DFT results

## SnAuCaSr in F-43m
r2SCAN results
formation energy from the elements: -0.7 eV/atom

## Be substituting for Ge or Si at the Si0.75Ge0.25/Si(110) heterointerface, 1.19×10¹⁴ atoms/cm²
r2SCAN results
remark: the alloy is an ordered stand-in
E(Si site, interior of Si) − E(main interface site): 0.27 eV
energy on the substitutional site in the fifth atomic layer of Si relative to the main interface site: 0.27 eV
energy change on moving the impurity from the main interface site to a substitutional site in the third atomic layer of Si: 0.25 eV
relative energy when substituting for Si in the first Si atomic layer (main interface site = 0): 0.09 eV
energy change on moving the impurity from the main interface site to the Ge site in the first atomic layer of Si0.75Ge0.25: 0.08 eV
energy change on moving the impurity from the main interface site to the Si site in the first atomic layer of Si0.75Ge0.25: 0.04 eV